- cubic GdPt2 (Fd-3m): r²SCAN volumetric mass density 16.08 g cm⁻³, cohesive energy of the solid 6.27 eV per atom, Fermi-level density of states 0.48 per eV per atom
- hexagonal Ni2SnTe (P-6m2): r²SCAN volumetric mass density 8.68 g cm⁻³, cohesive energy of the solid 3.93 eV per atom, Fermi-level density of states 0.43 per eV per atom